Calculated properties

WMoO6 [Amm2] by LDA -> unit cell volume 190.5 Å³, number of atoms in the cell 16, volume per atom 11.91 Å³
TiLi3RbS4 [I222] by r2SCANh -> cell volume 403.6 Å³, number of formula units Z 2
Ti3Y5N8 [R-3m] by r²SCAN -> unit-cell volume (hexagonal axes, 48 atoms) 597.6 Å³
In2Au3Pd2Ni2 [Cm] by PBEsol -> unit cell volume (18 atoms) 280.0 Å³
VTiO3 [R3c] by SevenNet-l3i5 (machine-learned potential) (remark: not the ground state) -> unit cell volume (hexagonal axes) 324.6 Å³, number of atoms in the cell 30
Zn3Ag [P-6m2] by r²SCAN -> cell volume 59.96 Å³, number of atoms in the cell 4
ordered Hg0.5Zn0.5Se0.5Te0.5 [R3m] by Stillinger-Weber (force field) -> unit-cell volume (hexagonal axes) 338.7 Å³, number of atoms in the cell 12
GdPb11SbTe17 [P1] by r2SCAN+rVV10 -> cell volume V 1003 Å³, number of formula units Z 1
wurtzite ZnS [P63mc] by OFR2 -> unit cell volume 77.16 Å³, number of formula units Z 2
RhBaSi3 [Fmm2] by HSE06 -> unit cell volume 381.2 Å³, number of formula units Z 4
ordered Ba0.5Sr0.5TiO3 [Amm2] by PET-OMAD-S+D3(BJ) (machine-learned potential) -> volume of the unit cell (20 atoms) 238.7 Å³
B2 CdAg by PET-OMAD-S (machine-learned potential) -> cell volume V 36.20 Å³, number of formula units Z 1, volume per atom 18.10 Å³
ZnGeAsP [I212121] by PBE -> volume of the unit cell (16 atoms) 350.7 Å³, volume per atom 21.92 Å³
NiRu3Co2 [Amm2] by r²SCAN -> unit cell volume 147.3 Å³, number of formula units Z 2
NiCoGeSi [Pm] by PBEsol -> unit cell volume (Z = 2) 98.24 Å³, volume per atom 12.28 Å³
TaCa2Te4 [P-1] by r²SCAN -> volume of the conventional unit cell (42 atoms) 1345 Å³, volume per atom 32.03 Å³